## VTaC in P3m1, no. 156
r2SCAN meta-GGA results
unit cell volume: 37.18 Å³
number of atoms in the cell: 3

## SnTe2 (tin ditelluride) in R-3m, no. 166
BEEF-vdW results
volume of the conventional unit cell (hexagonal axes, Z = 9): 899.0 Å³

## Ba4N2BrI in R-3m, no. 166
DFT (PBEsol) results
unit-cell volume (hexagonal axes): 703.9 Å³
number of formula units Z: 3

## ZrTa2AlC2 in P63/mmc
DFT (PBEsol) results
conventional cell volume (12 atoms): 164.5 Å³

## InCuBaS3 in Pmn21, no. 31
r²SCAN+rVV10 results
unit cell volume (Z = 4): 590.2 Å³

## ZnTi3 in Pm-3m, no. 221
r2SCAN meta-GGA results
conventional cell volume (4 atoms): 64.52 Å³
volume per atom: 16.13 Å³

## TlCu2YP2 in P-3m1, no. 164
BEEF-vdW results
unit-cell volume: 122.7 Å³
number of atoms in the cell: 6

## CdSr2O3 in P-3m1, no. 164
HSE06 hybrid DFT results
cell volume (Z = 1): 93.26 Å³

## Re2N in P63/mmc
DFT (PBEsol) results
conventional cell volume (6 atoms): 68.02 Å³

## Ni2Ca3Sr2 in C2/m, no. 12
PET-OMat-S (machine-learned potential) results
unit cell volume (14 atoms): 437.9 Å³
volume per atom: 31.28 Å³

## BiInScO2 in I4mm, no. 107
DFT-LDA results
unit cell volume: 174.3 Å³
number of formula units Z: 2

## Nb3Co2B6 in C2/m
r2SCAN meta-GGA results
conventional cell volume (22 atoms): 208.6 Å³
volume per atom: 9.480 Å³